DFT results

Crystal  Space group  Method  Magnitude of e²qQ/h at the B site [MHz]  Highest NQR transition frequency for B [MHz]
Y<sub>3</sub>Cu<sub>2</sub>B<sub>2</sub>N<sub>3</sub>  I4/mmm  r²SCAN  1.63  0.814